Hf3VFe4 in P4/mmm was studied in r2SCAN meta-GGA, where its DOS at E_F with SOC equals 0.58 per eV per atom and its SOC-corrected cohesive energy equals 5.23 eV atom⁻¹.

Mo2Ni5Pt2 in C2/m was studied in r2SCAN meta-GGA, where its DOS at E_F with SOC equals 1.01 per eV per atom.

Ta4MnGe in P4/mcc was studied in r2SCAN meta-GGA, where its DOS at E_F with SOC equals 0.66 per eV per atom.

BaSrSb3 in Pnna was studied in r2SCAN+rVV10, where its DOS at E_F with SOC equals 0.30 per eV per atom.

Hf3Rh4Ag in R-3m was studied in r2SCAN meta-GGA, where its DOS at E_F with SOC equals 0.60 per eV per atom.

Within r2SCAN+rVV10, AgSbTe2 in R-3m is found to have a DOS at E_F with SOC of 0.25 per eV per atom.

Y2AuSb4 in P-4m2 was studied in r2SCAN+rVV10, where its DOS at E_F with SOC equals 0.39 per eV per atom.

Within r2SCAN meta-GGA, Co3Te2Se2 in C2/m is found to have a DOS at E_F with SOC of 0.32 per eV per atom.

Within r2SCAN+rVV10, LaTe3 in Cmcm is found to have a DOS at E_F with SOC of 0.20 per eV per atom.

Rb4Pa3PuSe8 in R-3m was studied in r2SCAN+rVV10, where its DOS at E_F with SOC equals 0.50 per eV per atom.

Within r2SCAN+rVV10, RbFePuS3 in P2_1/m is found to have a DOS at E_F with SOC of 0.15 per eV per atom.

Within r2SCAN meta-GGA, MoMnPt6 in P4/mmm is found to have a DOS at E_F with SOC of 0.55 per eV per atom.